Computed values

Task: estimate the r2SCAN result for sodium on the cadmium site (Na(Cd)) in CdIn₂O₄ (#141) (sublattice concentration 1/4).
Answer: a-axis length 6.492 Å, lattice parameter c 9.274 Å, average distance from the dopant site to its 4 nearest neighbors 2.250 Å and change in cell volume per atom 0.351 %

Q: What does r2SCAN give for Y4As3 (R-3m) (at 4 GPa)?
A: The a-axis length is 4.027 Å, the lattice parameter c is 37.89 Å, the crystal density is 5.433 g/cc, the mean nearest-neighbour (NN) spacing is 2.802 Å and the mean As-site bond distance (CN = 6) is 2.833 Å.

Q: What does PBEsol give for Mg₇Zn (#187) (+1% [1-100] uniaxial strain)?
A: The a-axis length is 6.269 Å, the lattice parameter c is 5.016 Å, the crystal density is 2.305 g/cc, the mean nearest-neighbour (NN) spacing is 3.069 Å, the shortest Mg nearest-neighbour distance is 3.041 Å and the longest Mg bond length in the first coordination shell is 3.210 Å.

Task: estimate the r2SCAN result for zinc on the tin site (Zn(Sn)) in Sn₆SiO₈ (#119) (sublattice concentration 1/12).
Answer: a-axis length 7.342 Å, lattice parameter c 10.07 Å, average distance from the dopant site to its 2 nearest neighbors 1.870 Å and change in cell volume per atom -2.333 %

Task: estimate the HSE06 result for SrBiNO₅ (#1).
Answer: a-axis length 5.693 Å, cell parameter along the b axis 14.69 Å and lattice parameter c 5.832 Å

Q: What does PBEsol give for MnFe₈Co₃Ni₄ (#99) (remark: doubtful)?
A: The a-axis length is 2.460 Å and the lattice parameter c is 28.15 Å.

Task: estimate the r2SCAN+D3(BJ) result for PN₂F₅ (#1).
Answer: a-axis length 4.588 Å, cell parameter along the b axis 4.865 Å, lattice parameter c 5.497 Å, crystal density 2.139 g/cc and mean nearest-neighbour (NN) spacing 1.445 Å

Q: What does vdW-DF2 give for ilmenite-type MnTiO₃?
A: The a-axis length is 5.218 Å and the lattice parameter c is 14.562 Å.
As measured, it has a = 5.155, c = 14.18 Å (pyrophanite, ilmenite type, 298 K, X-ray diffraction).